Computed values

Task: estimate the r2SCAN+rVV10 result for Rb2TlTeS (P21/m).
Answer: mean Bader charge on rubidium atoms 0.79 e, mean Bader charge on thallium atoms 0.37 e, mean Bader charge on tellurium atoms -0.76 e and mean Bader charge on sulfur atoms -1.19 e

Q: What does r2SCAN+rVV10 give for rhombohedral K₂As (potassium arsenide) (#166)?
A: The mean Bader charge on potassium atoms is 0.72 e and the mean Bader charge on arsenic atoms is -1.44 e.

Task: estimate the DFT-r2SCAN result for monoclinic Ti₄RuS₈ (titanium ruthenium sulfide) (#12).
Answer: mean Bader charge on titanium atoms 1.77 e, mean Bader charge on ruthenium atoms 0.69 e and mean Bader charge on sulfur atoms -0.97 e

Task: estimate the r2SCAN+rVV10 result for SrZrBi2 (R-3m).
Answer: mean Bader charge on strontium atoms 1.36 e, mean Bader charge on zirconium atoms 1.54 e and mean Bader charge on bismuth atoms -1.45 e

Task: estimate the DFT-r2SCAN result for monoclinic Pd₃Au₂In₂ intermetallic (#12).
Answer: mean Bader charge on palladium atoms -0.24 e, mean Bader charge on gold atoms -0.45 e and mean Bader charge on indium atoms 0.81 e

Q: What does r2SCAN+rVV10 give for orthorhombic Cs₂NaLuBi₂ intermetallic (#72)?
A: The mean Bader charge on cesium atoms is 0.68 e, the mean Bader charge on sodium atoms is 0.79 e, the mean Bader charge on lutetium atoms is 1.53 e and the mean Bader charge on bismuth atoms is -1.84 e.

Task: estimate the DFT-r2SCAN result for cubic RhIrAl₂ intermetallic (#225).
Answer: mean Bader charge on rhodium atoms -1.65 e, mean Bader charge on iridium atoms -2.77 e and mean Bader charge on aluminum atoms 2.21 e

Task: estimate the DFT-r2SCAN result for monoclinic Cs₂BaCd₂O₄ (cesium barium cadmium oxide) (#12).
Answer: mean Bader charge on cesium atoms 0.80 e, mean Bader charge on barium atoms 1.53 e, mean Bader charge on cadmium atoms 1.05 e and mean Bader charge on oxygen atoms -1.31 e

Q: What does DFT-r2SCAN give for orthorhombic LaMg₇Ni₅ intermetallic (#44)?
A: The mean Bader charge on lanthanum atoms is 1.06 e, the mean Bader charge on magnesium atoms is 1.32 e and the mean Bader charge on nickel atoms is -2.06 e.

Task: estimate the DFT-r2SCAN result for CsMgCoH6 (P312).
Answer: mean Bader charge on cesium atoms 0.83 e, mean Bader charge on magnesium atoms 1.67 e, mean Bader charge on cobalt atoms 0.41 e and mean Bader charge on hydrogen atoms -0.48 e

Task: estimate the DFT-r2SCAN result for tetragonal Al₂SiS (#122).
Answer: mean Bader charge on aluminum atoms 2.02 e, mean Bader charge on silicon atoms -2.35 e and mean Bader charge on sulfur atoms -1.70 e

Task: estimate the DFT-r2SCAN result for orthorhombic TiPdGe (titanium palladium germanide) (#62).
Answer: mean Bader charge on titanium atoms 1.43 e, mean Bader charge on palladium atoms -0.78 e and mean Bader charge on germanium atoms -0.65 e